With r²SCAN+rVV10, we obtain for cadmium selenide in Pm-3n a mean atoms-in-molecules (AIM) basin volume for Cd of 23.4 Å3 and a mean atoms-in-molecules (AIM) basin volume for Se of 37.2 Å3.
Calculations on YTiTaIr2 in I-4m2 with DFT-r2SCAN yield an electric field gradient (EFG) Vzz at yttrium nuclei of 3.68 ×10²¹ V/m², a (Vxx − Vyy)/Vzz at the Y site of 0.00, an electric field gradient (EFG) Vzz at titanium nuclei of 3.95 ×10²¹ V/m², a (Vxx − Vyy)/Vzz at the Ti site of 0.00, a magnitude of the Ti quadrupole coupling constant of 23.6 MHz and a highest zero-field quadrupole resonance frequency of the Ti nuclei of 5.06 MHz.